- Zn₃InGaO₆ in R3m, no. 160: DFT-r2SCAN conventional cell volume (hexagonal axes) 387.4 Å³, number of atoms in the cell 33, volume per atom 11.74 Å³
- SrCaCu2Al in Imm2: DFT-r2SCAN unit cell volume 228.7 Å³, number of formula units Z 2, volume per atom 22.87 Å³
- BaPd₂Sb₂ in I4/mmm, no. 139: r²SCAN+rVV10 unit cell volume (10 atoms) 245.8 Å³
- Au₃ZnGa₂ in P4/mmm, no. 123: DFT-HSE06 cell volume 101.9 Å³, number of atoms in the cell 6
- Ti₂NbRh₂Cu₂Al in Pmm2, no. 25: PET-OMAD-S (machine-learned potential) (remark: doubtful: it relaxed to a cell whose proportions differ from the given one's by over 8%) unit cell volume 114.8 Å³, number of atoms in the cell 8
- V₂CP MAX phase: DFT-r2SCAN conventional cell volume (8 atoms) 88.16 Å³, volume per atom 11.02 Å³
- ordered La₂Cr₂Se₀.₅S₀.₅ in C2/m, no. 12: r²SCAN+rVV10 (remark: not the ground state; doubtful) cell volume V (20 atoms) 462.8 Å³
- Mo2ReAsTe3 in P-1: DFT-r2SCAN unit cell volume (14 atoms) 354.8 Å³
- LaAgCuGe₂ in I4̄m2, no. 119: DFT-PBEsol unit cell volume (Z = 2) 189.7 Å³, volume per atom 18.97 Å³
- V2S5 in P21/m: rev-vdW-DF2 unit cell volume 279.1 Å³, number of atoms in the cell 14
- Y3PtLi2 in P-3m1: SevenNet-0 (machine-learned potential) conventional cell volume 139.4 Å³, number of formula units Z 1
- TiAuAlGa in Pmmm, no. 47: PET-MAD-S 1.6 (machine-learned potential) volume of the unit cell 62.67 Å³, number of atoms in the cell 4, volume per atom 15.67 Å³